When the (023) face of AuLaOSe (space group Cmme) (Se termination above La, from the bulk band edges) is calculated with DFT-HSE06, the surface electron affinity is 3.24 eV.

We ran DFT-r2SCAN on the (110) face of ordered BeGe$_{0.5}$Si$_{0.5}$As$_2$ (space group I$\bar{4}$) (As termination above BeSi, from the bulk band edges) and found that its surface electron affinity is 4.43 eV.

We ran HSE03 on a sheet of GePdS$_3$ (remark: doubtful: this method may have relaxed the cell to another structure than the given one) and found that its electron affinity is 4.36 eV.

When the (021) face of CdCsTe$_3$Tm (space group Cmcm) (half a layer of Tm termination above Te, from the bulk band edges) is calculated with DFT-HSE06 (remark: 4f levels left out), the surface electron affinity is 2.06 eV.

We ran DFT-HSE06 on the (10$\bar{1}$0) face of CaCo$_2$F$_6$ (space group P$\bar{3}$1m) (CoF$_2$ termination above CaF$_2$, from the bulk band edges) and found that its surface electron affinity is 1.57 eV.

We ran DFT-r2SCAN on the (001) face of B$_4$C (space group Cm) (2 B termination above 2 B, 2 B and B, from the bulk band edges) and found that its surface electron affinity is 3.19 eV.

We ran DFT-r2SCAN on the (001) face of Ba$_2$CaN$_4$W (space group Fddd) (Ba termination above Ca, from the bulk band edges) and found that its surface electron affinity is 0.49 eV.

When the (010) surface of Sr2ScSbO6 (space group P21/c) (ending in 2 O over Sr2ScSbO2, from the bulk band edges) is calculated with DFT-r2SCAN, the surface electron affinity is 2.27 eV.